r²SCAN run on Ti2VMo in F-43m finished: net magnetization = 0.7 μB/atom
r²SCAN+rVV10 run on C12H16BrFN2Pd in P-1 finished: splitting of the top two valence bands = 0.04 eV
r²SCAN+rVV10 run on YCuSnTeSe2 in Cmcm finished: distance to the convex hull = 88 meV/atom, cohesive energy per atom = 4.28 eV per atom, crystal density = 6.07 g cm⁻³, ΔE_f with SOC = -0.963 eV per atom
r²SCAN run on calcium actinium ruthenium oxide (Ca2AcRuO6) in Pc finished: magnitude of the Ru spin magnetic moment with spin-orbit coupling = 1.59 μ_B
HSE06 + spin-orbit coupling run on SiO2 in Ibam, holes finished: Seebeck coefficient S at room temperature and doping concentration 1e+18 cm⁻³ = 776 μV K⁻¹, Seebeck coefficient S at room temperature and doping concentration 1e+19 cm⁻³ = 578 μV K⁻¹, Seebeck coefficient S at room temperature and doping concentration 1e+20 cm⁻³ = 380 μV K⁻¹, Seebeck coefficient S at room temperature and doping concentration 1e+21 cm⁻³ = 183 μV K⁻¹
r²SCAN+rVV10 run on C8H20F4O4Te in P2_1 finished: distance to the convex hull = 208 meV/atom, cohesive energy per atom = 4.00 eV per atom, crystal density = 1.92 g cm⁻³, ΔE_f with SOC = -0.596 eV per atom
r²SCAN run on strontium ruthenium silicide (SrRu2Si2) in I4/mmm finished: average interband contribution to Im(ε) in the 800–2500 nm range = 26
r²SCAN with HSE06 band edges run on Cu2InAlS4 in I-4, Mg on In's site, in the growth that favours it most finished: E_f(q = 0, E_F = E_VBM) = 0.96 eV, E_f(q = -1, E_F = E_VBM) = 1.10 eV